DFT results

Formula	Space group	Functional	Result
Zr5Co4Ni	P4/mmm	DFT-r2SCAN	K_0 135 GPa
ScGaO3	C2/c, monoclinic	DFT-r2SCAN	highest LO frequency of the IR-active modes 775 1/cm
V9S16	C2/m, monoclinic	DFT-r2SCAN	surface energy γ of the lowest-energy face in its most stable termination 0.11 J m-2
La2NiPdN	P4/mmm, tetragonal	DFT-r2SCAN	slope of ln(magnetic moment) vs. ln(volume) 3.20; hydrostatic bulk modulus 102 GPa